At the r2SCAN with spin-orbit coupling in second variation level, CsCoFeO$_{4}$ (cesium cobalt iron oxide) [P312, trigonal] shows an anisotropy constant K in r2SCAN of -0.04 MJ/m³, an anisotropy energy per magnetic atom in r2SCAN of -0.015 meV and an orbital moment of the most magnetic atom in r2SCAN of 0.012 μB.